First-principles data

Crystal, Symmetry, Method, Formation energy [eV per atom]
Au₂PdSn, No. 187, DFT (LDA), -0.01
K₃HS, No. 11, r2SCAN+rVV10, -0.83
BaCu2SnS4, P3121, DFT-r2SCAN, -0.97
Pd₅Tl₂Bi, No. 123, DFT-r2SCAN, -0.14
Na₂CdSe₂, No. 156, r2SCAN+rVV10, -1.04
2H-CuInO2, P63/mmc, DFT-HSE06, -1.22
Tl₂HfSe₃, No. 12, r2SCAN+rVV10, -1.01
SnP₃, No. 166, DFT (LDA), -0.05